First-principles data

GGA-PBEsol gives rhombohedral Ca3O8V2Zn (No. 166) (remark: doubtful: the cell and its end members may not have kept one structure) a mixing energy relative to Ca2VO4 and Zn2VO4 in the Fd-3m structure of 9.281 meV/atom.